r2SCAN+SOC run on ScInSe2 [R-3m] finished: cell volume V (hexagonal axes) = 305.9 Å³, number of formula units Z = 3